Computed values

When wurtzite AlSb (P63mc) is calculated with revPBE, the cell volume V (4 atoms) is 122.6 Å³.